crystal & symmetry & theory & remark & result \\
\hline
Ba5In2Al3Sn & P-6m2 & DFT (r2SCAN) & - & optical dielectric constant (real part, 633 nm) 2.2; ε2 at 633 nm 18 \\
Li3DyEr2Te6 & C2/m & r²SCAN+rVV10 & 4f levels left out & energy above the convex hull 0.0 meV atom⁻¹; density ρ 6.36 g/cc; spin-orbit-corrected formation energy per atom -1.501 eV atom⁻¹ \\
TaAl3 on β-Ga2O3(001) & - & DFT (r2SCAN) & - & specific interfacial energy -1.92 J/m² \\
Pmmn CuTe (001)/Cmc21 Ge2ON2 (110) interface & - & r²SCAN+rVV10 & - & d_min (film–substrate) 2.85 Å; interface dipole potential -1.18 eV \\